DFT results

- Li2MnBr5 (space group Cm): r2SCAN+U+rVV10 energy above hull 76 meV/atom, density 3.67 g/cm³
- Cs$_{3}$GdV$_{2}$O$_{8}$ (space group P$\bar{3}$m1): r²SCAN energy above hull 0.0 meV/atom, cohesive energy 5.50 eV/atom, density 4.80 g/cm³
- Rb2TcI5Br (space group I4mm): r2SCAN+rVV10 energy above hull 6 meV/atom, cohesive energy 2.88 eV/atom, density 4.73 g/cm³, formation energy with spin-orbit coupling -0.978 eV/atom